Computed values

HfZrSn2S8 (I-4m2); r2SCAN+D3(BJ)-ATM; volume of the unit cell: 563.2 Å³; number of atoms in the cell: 24
O8 Sn3 Zr1 (#18); DFT (PBEsol); unit cell volume: 289.7 Å³; number of formula units Z: 2
K1 Li1 O6 Ta2 (#160); SevenNet-0 (machine-learned potential); conventional cell volume (hexagonal axes, 30 atoms): 491.6 Å³
L10 AuCu (#123); r2SCAN meta-GGA; unit-cell volume: 29.07 Å³; number of atoms in the cell: 2
Li3 Tl1 (#225); rVV10; cell volume: 297.9 Å³; number of formula units Z: 4
Hf3Zr2CoSb3 (P63/mcm); r2SCAN+rVV10; unit cell volume (18 atoms): 361.1 Å³
B3 Ba3 Li1 N6 Sr1 (#166); r2SCAN meta-GGA; unit cell volume (hexagonal axes): 696.8 Å³; number of formula units Z: 3
Sn1 Te6 Ti1 W1 (#8); DFT (PBE); unit cell volume: 530.0 Å³; number of atoms in the cell: 18
RaSrO2 (R-3m); DFT (PBEsol); cell volume (hexagonal axes): 235.8 Å³; number of formula units Z: 3
Al3 C4 Ta2 (#194); DFT (PBE); cell volume (18 atoms): 203.2 Å³
Al2 Nb2 Ta1 W3 (#5); DFT (PBEsol); volume of the unit cell (Z = 2): 257.1 Å³
Rb3Mg3CH3Br8 (#40); r2SCAN+rVV10; unit-cell volume (72 atoms): 1768 Å³
ceria (CeO2); r2SCAN+rVV10; unit-cell volume (Z = 4): 159.4 Å³
KMnTe3 (P-1); r2SCAN+rVV10; unit cell volume: 312.6 Å³; number of atoms in the cell: 10
Pd4GeSn (P-6m2); MACE-MPA-0 (machine-learned potential); conventional cell volume (6 atoms): 98.53 Å³
ringwoodite (Mg2SiO4); DFT-LDA; volume of the unit cell: 514.8 Å³; number of atoms in the cell: 56
Li4Hf2TiS6 (P21/m); r2SCAN meta-GGA; volume of the unit cell (26 atoms): 428.7 Å³
C2 La1 (#15); HSE06 hybrid DFT; volume of the conventional unit cell (Z = 4): 205.2 Å³
N4 Ti3 W1 (#217); r2SCAN meta-GGA; volume of the unit cell (64 atoms): 618.9 Å³; volume per atom: 9.670 Å³
TlIn5Se7 (P21/m); r2SCAN+rVV10; volume of the conventional unit cell (26 atoms): 676.0 Å³
Bi2 Ca1 Pd7 (#139); r2SCAN meta-GGA; unit cell volume (20 atoms): 385.2 Å³; volume per atom: 19.26 Å³
Br1 Cl1 Ni1 (#31); r2SCAN meta-GGA; unit-cell volume: 124.9 Å³; number of atoms in the cell: 6
Hf1 S8 Sn2 Ti1 (#12); DFT (PBEsol); unit cell volume: 532.5 Å³; number of formula units Z: 2
H1 N5 Ti4 (#79); r2SCAN meta-GGA; cell volume: 185.8 Å³; number of atoms in the cell: 20; volume per atom: 9.290 Å³